Simulation summary

Pb2CoHgO4 in P4/mmm | DFT-PBE (remark: another spin order may be lower) | total magnetic moment 1.87 μB/formula unit
Be₁₉N₁₂S in P6₃/mmc | DFT (r2SCAN) | total magnetic moment 0.00 μB/formula unit
Co₃NiGe₂ in Pm | DFT (r2SCAN) (remark: another spin order may be lower) | total magnetic moment 2.63 μB/formula unit
Y7ZrSi8O28 in P1 | DFT (r2SCAN) (remark: the magnetic order is undecided) | total magnetic moment 1.00 μB/formula unit
Li4CdSn2S7 in Cc | DFT (r2SCAN) | total magnetic moment 0.00 μB/formula unit
fluorite-type CoSi2 in Fm-3m | DFT (r2SCAN) | total magnetic moment 0.00 μB/formula unit
Pd₅GeP in P4/mmm | DFT (r2SCAN) | total magnetic moment 0.00 μB/formula unit
Co3NiFe4 in Im-3m | hybrid DFT (HSE06) | total magnetic moment 20.36 μB/formula unit